First-principles data

CaYRu2Si2 (P4mm); DFT-r2SCAN; interband ε2 (0.5 eV): 13; interband ε2 (0.75 eV): 18; interband ε2 (1 eV): 22; interband ε2 (1.25 eV): 24; interband ε2 (1.5 eV): 17; interband ε2 (2 eV): 17
ScTa3C4 (Cmmm); DFT-r2SCAN; interband ε2 (0.5 eV): 52; interband ε2 (0.75 eV): 16; interband ε2 (1 eV): 10; interband ε2 (1.25 eV): 8.0; interband ε2 (1.5 eV): 6.4; interband ε2 (2 eV): 5.9
La3Ag2In2 (C2/m); DFT-r2SCAN; interband ε2 (0.5 eV): 65; interband ε2 (0.75 eV): 52; interband ε2 (1 eV): 37; interband ε2 (1.25 eV): 27; interband ε2 (1.5 eV): 23; interband ε2 (2 eV): 14
V2IrAl (F-43m); DFT-r2SCAN; interband ε2 (3 eV): 24; interband ε2 (5 eV): 9.9
Mg3IrCu2In3 (P-62m); DFT-r2SCAN; interband ε2 (3 eV): 13; interband ε2 (5 eV): 4.5
Ni2Au3Zn4 (C2/m); DFT-r2SCAN; interband ε2 (0.5 eV): 38; interband ε2 (0.75 eV): 25; interband ε2 (1 eV): 20; interband ε2 (1.25 eV): 22; interband ε2 (1.5 eV): 23; interband ε2 (2 eV): 15
Hf2ZrPt (P4/mmm); DFT-r2SCAN; interband ε2 (3 eV): 12; interband ε2 (5 eV): 12
Ta5Al3 (Cmmm); DFT-r2SCAN; interband ε2 (0.5 eV): 58; interband ε2 (0.75 eV): 48; interband ε2 (1 eV): 39; interband ε2 (1.25 eV): 32; interband ε2 (1.5 eV): 29; interband ε2 (2 eV): 25
Zr2Mo3Ir (P63/mmc); DFT-r2SCAN; interband ε2 (0.5 eV): 77; interband ε2 (0.75 eV): 65; interband ε2 (1 eV): 53; interband ε2 (1.25 eV): 47; interband ε2 (1.5 eV): 36; interband ε2 (2 eV): 30
Zr2VNi9 (P4/mmm); DFT-r2SCAN; interband ε2 (3 eV): 25; interband ε2 (5 eV): 6.9
ZrNbRu2 (P4/mmm); DFT-r2SCAN; interband ε2 (0.5 eV): 75; interband ε2 (0.75 eV): 48; interband ε2 (1 eV): 28; interband ε2 (1.25 eV): 22; interband ε2 (1.5 eV): 19; interband ε2 (2 eV): 24
WPd2Pt3 (Cmmm); DFT-r2SCAN; interband ε2 (3 eV): 24; interband ε2 (5 eV): 6.2
Sr2PtAgAl4 (Amm2); DFT-r2SCAN; interband ε2 (3 eV): 11; interband ε2 (5 eV): 4.7
SrPtGe3 (I4mm); DFT-r2SCAN; interband ε2 (0.5 eV): 61; interband ε2 (0.75 eV): 34; interband ε2 (1 eV): 33; interband ε2 (1.25 eV): 28; interband ε2 (1.5 eV): 17; interband ε2 (2 eV): 15
Ti3Nb3Ge4 (Amm2); DFT-r2SCAN; interband ε2 (3 eV): 15; interband ε2 (5 eV): 11
C8H4Cl2S8 (C2/m); r2SCAN+rVV10; interband ε2 (0.5 eV): 11; interband ε2 (0.75 eV): 5.5; interband ε2 (1 eV): 6.3; interband ε2 (1.25 eV): 2.6; interband ε2 (1.5 eV): 1.3; interband ε2 (2 eV): 0.68